Calculated properties

tetragonal Cs₂MnTiBr₆ in P4/mmm, No. 123 | r2SCAN+U+rVV10 | density: 4.50 g/cm³ | energy above competing phases: 30 meV/atom
orthorhombic CsRbS₃ in Cmc2₁, No. 36 | r2SCAN+rVV10 | density: 3.34 g/cm³ | energy above competing phases: -8 meV/atom | cohesive energy: 3.17 eV/atom
triclinic KTi₂VO₆ in P-1, No. 2 | r2SCAN+rVV10 | density: 3.60 g/cm³ | energy above competing phases: 14 meV/atom | cohesive energy: 6.31 eV/atom
CsMn4As3 in P4/mmm | r2SCAN+rVV10 | density: 5.18 g/cm³ | energy above competing phases: -60 meV/atom | cohesive energy: 3.56 eV/atom
Bi2Sn5As2Te5 in R-3m | r2SCAN+rVV10 | density: 7.12 g/cm³ | cohesive energy: 3.13 eV/atom | states at Fermi level: 0.015 per eV per atom
Fe2O2(CO3) in Amm2 | PBE | density: 2.74 g/cm³ | energy above competing phases: 106 meV/atom | cohesive energy: 5.36 eV/atom
1T-vanadous chloride in P-3m1, No. 164 | r2SCAN+rVV10 | density: 3.20 g/cm³ | energy above competing phases: -192 meV/atom | cohesive energy: 4.29 eV/atom; vs observed: density = 3.09 g/cm³ (hexagonal), cohesive energy = 3.98 eV per atom (heats of formation)
orthorhombic Na₂FeS₂ in Ibam, No. 72 | r2SCAN | density: 2.71 g/cm³ | energy above competing phases: -4 meV/atom | cohesive energy: 3.60 eV/atom
tetragonal SrAuGa₂Si in I4mm, No. 107 | r2SCAN | density: 7.32 g/cm³ | cohesive energy: 3.65 eV/atom | states at Fermi level: 0.29 per eV per atom
orthorhombic LaGdRh₂Sn₄ in Amm2, No. 38 | r2SCAN | density: 8.34 g/cm³ | cohesive energy: 4.74 eV/atom | states at Fermi level: 0.45 per eV per atom
monoclinic La₂Lu₄O₉ in C2/m, No. 12 | PBE | density: 8.64 g/cm³ | cohesive energy: 6.93 eV/atom
hexagonal LiIrB in P6₃/mmc, No. 194, NM calculation | r2SCAN | density: 8.42 g/cm³ | cohesive energy: 5.21 eV/atom | states at Fermi level: 0.18 per eV per atom
cubic titanium(II) bromide (TiBr₂) in Fm-3m, No. 225 | PBEsol | density: 4.981 g/cm³ | mean distance to the nearest neighbour: 2.822 Å | lattice constant a: 6.518 Å | mean distance from the Br site to its 4 nearest neighbours: 2.822 Å; vs observed: TiBr2 (CdI2 type, P-3m1): density = 4.66 g/cm³ (X-ray diffraction)
KBF2(OH)2 in C2/c | r2SCAN+rVV10 | density: 2.31 g/cm³ | energy above competing phases: 32 meV/atom | cohesive energy: 4.68 eV/atom
Y2MgSbPo2 in P-3m1 | r2SCAN+rVV10 | density: 6.85 g/cm³ | energy above competing phases: 27 meV/atom | cohesive energy: 4.17 eV/atom | states at Fermi level: 0.34 per eV per atom
tetragonal BaRh₂Be₂ in I4/mmm, No. 139 | r2SCAN | density: 7.04 g/cm³ | cohesive energy: 4.29 eV/atom | states at Fermi level: 0.42 per eV per atom
tetragonal YNpCN in P4/nmm, No. 129 | r2SCAN | density: 9.43 g/cm³ | cohesive energy: 6.28 eV/atom | states at Fermi level: 0.32 per eV per atom
Na2La2SnSe5 in Cm | r2SCAN+rVV10 | density: 4.95 g/cm³ | energy above competing phases: 22 meV/atom | cohesive energy: 4.45 eV/atom
trigonal In₂Ti₅N₄ in P-3m1, No. 164 | r2SCAN | density: 6.38 g/cm³ | cohesive energy: 5.74 eV/atom | states at Fermi level: 0.614 per eV per atom
tetragonal RbTl₄Cl₅ in P4/m, No. 83 | r2SCAN+rVV10 | density: 6.47 g/cm³ | energy above competing phases: 1 meV/atom | cohesive energy: 3.11 eV/atom
cubic BiRhS in P2₁3, No. 198 | r2SCAN | density: 9.67 g/cm³ | cohesive energy: 4.05 eV/atom; vs observed: density = 9.88 g/cm³ (pyrite-type derivative, 298 K, X-ray density)
monoclinic Sm(OH)Se·H₂O in Cm, No. 8 | vdW-DF-cx | density: 4.74 g/cm³ | energy above competing phases: 51 meV/atom
monoclinic TlCr(SO₄)₂ in C2/m, No. 12 | r2SCAN+U | density: 4.38 g/cm³
tetragonal Pd₅TlSb in P4/mmm, No. 123 | r2SCAN | density: 11.54 g/cm³ | energy above competing phases: -8 meV/atom | cohesive energy: 3.96 eV/atom | states at Fermi level: 0.17 per eV per atom